Calculated properties

[r2SCAN] PdRh₄V₅ [P4/mmm, No. 123]: vanadium 3d density of states at the Fermi energy per eV per vanadium atom = 1.26, rhodium 4d density of states at the Fermi energy per eV per rhodium atom = 0.38, palladium 4d density of states at the Fermi energy per eV per palladium atom = 0.17